Simulation summary

At the r²SCAN level, Ba4Cu3O12Re (P3m1) shows a net magnetic moment of 2.0 μB/formula unit.